ordered CaIn0.75Al0.25 (space group P4/mmm, no. 123) | r2SCAN meta-GGA | In 5s orbital occupancy per atom: 1.6 | centre of gravity of the occupied In 5s states with respect to the Fermi energy: -5.30 eV | In 5p orbital occupancy per atom: 2.7 | centre of gravity of the occupied In 5p states with respect to the Fermi energy: -1.59 eV | Al 3p orbital occupancy per atom: 2.7 | centre of gravity of the occupied Al 3p states with respect to the Fermi energy: -1.49 eV
titanium chromium aluminum carbide Ti4Cr2Al3C3 (space group C2/c, no. 15) | r2SCAN meta-GGA | Ti 3d orbital occupancy per atom: 2.9 | centre of gravity of the occupied Ti 3d states with respect to the Fermi energy: -2.51 eV | Cr 3d orbital occupancy per atom: 5.1 | centre of gravity of the occupied Cr 3d states with respect to the Fermi energy: -2.43 eV | Al 3p orbital occupancy per atom: 2.3 | centre of gravity of the occupied Al 3p states with respect to the Fermi energy: -3.07 eV
C19H12F4I2O2S (space group P-1, no. 2) | r2SCAN+rVV10 | C 2p orbital occupancy per atom: 2.7 | VBM-referenced center of mass of the occupied C 2p partial DOS: -5.08 eV | H 1s orbital occupancy per atom: 0.7 | VBM-referenced center of mass of the occupied H 1s partial DOS: -5.58 eV | O 2p orbital occupancy per atom: 4.5 | VBM-referenced center of mass of the occupied O 2p partial DOS: -3.73 eV
silver chromium disulfide (space group R3m, no. 160) | r2SCAN meta-GGA | Ag 4d orbital occupancy per atom: 9.8 | VBM-referenced center of mass of the occupied Ag 4d partial DOS: -3.48 eV | Cr 3d orbital occupancy per atom: 4.7 | VBM-referenced center of mass of the occupied Cr 3d partial DOS: -2.14 eV | S 3p orbital occupancy per atom: 4.8 | VBM-referenced center of mass of the occupied S 3p partial DOS: -3.17 eV
VCoIr6 intermetallic (space group P4/mmm, no. 123) | r2SCAN meta-GGA | V 3d orbital occupancy per atom: 3.8 | centre of gravity of the occupied V 3d states with respect to the Fermi energy: -2.53 eV | Co 3d orbital occupancy per atom: 7.6 | centre of gravity of the occupied Co 3d states with respect to the Fermi energy: -2.94 eV | Ir 5d orbital occupancy per atom: 7.9 | centre of gravity of the occupied Ir 5d states with respect to the Fermi energy: -3.66 eV
Sm2US5 (space group Pnma) | r2SCAN meta-GGA | Sm 5d orbital occupancy per atom: 1.8 | U 6d orbital occupancy per atom: 2.4 | U 5f orbital occupancy per atom: 2.8 | VBM-referenced center of mass of the occupied U 5f partial DOS: -1.04 eV | S 3p orbital occupancy per atom: 4.6 | VBM-referenced center of mass of the occupied S 3p partial DOS: -3.27 eV
yttrium gallium germanide Y2Ga2Ge (space group C2/m, no. 12) | r2SCAN meta-GGA | Ge 4s orbital occupancy per atom: 1.2 | centre of gravity of the occupied Ge 4s states with respect to the Fermi energy: -9.34 eV | Ge 4p orbital occupancy per atom: 2.9 | centre of gravity of the occupied Ge 4p states with respect to the Fermi energy: -3.34 eV
CsRb2TlCl6 (space group R-3) | r2SCAN+rVV10 | Tl 6p orbital occupancy per atom: 1.3 | Cl 3p orbital occupancy per atom: 5.6 | VBM-referenced center of mass of the occupied Cl 3p partial DOS: -0.66 eV
gallium tin telluride GaSn4Te5 (space group Immm, no. 71) | r2SCAN+rVV10 | Ga 4s orbital occupancy per atom: 1.7 | centre of gravity of the occupied Ga 4s states with respect to the Fermi energy: -4.69 eV | Ga 4p orbital occupancy per atom: 1.5 | Sn 5s orbital occupancy per atom: 1.8 | centre of gravity of the occupied Sn 5s states with respect to the Fermi energy: -6.27 eV | Sn 5p orbital occupancy per atom: 2.0
TiPtZn2 intermetallic (space group F-43m, no. 216) | r2SCAN meta-GGA | Ti 3d orbital occupancy per atom: 3.2 | centre of gravity of the occupied Ti 3d states with respect to the Fermi energy: -1.91 eV | Pt 5d orbital occupancy per atom: 9.1 | centre of gravity of the occupied Pt 5d states with respect to the Fermi energy: -3.87 eV | Zn 3d orbital occupancy per atom: 10 | centre of gravity of the occupied Zn 3d states with respect to the Fermi energy: -7.52 eV
Pt2TiAl intermetallic (space group I4/mmm, no. 139) | r2SCAN meta-GGA | Pt 5d orbital occupancy per atom: 9.0 | centre of gravity of the occupied Pt 5d states with respect to the Fermi energy: -4.26 eV | Ti 3d orbital occupancy per atom: 2.8 | centre of gravity of the occupied Ti 3d states with respect to the Fermi energy: -2.82 eV | Al 3p orbital occupancy per atom: 2.4 | centre of gravity of the occupied Al 3p states with respect to the Fermi energy: -4.30 eV
ytterbium scandium tantalum oxide Yb2ScTaO6 (space group P21/c, no. 14) | r2SCAN meta-GGA | Yb 5d orbital occupancy per atom: 0.9 | VBM-referenced center of mass of the occupied Yb 5d partial DOS: -6.40 eV | Yb 4f orbital occupancy per atom: 13.7 | VBM-referenced center of mass of the occupied Yb 4f partial DOS: -0.09 eV | Sc 3d orbital occupancy per atom: 1.2 | VBM-referenced center of mass of the occupied Sc 3d partial DOS: -6.27 eV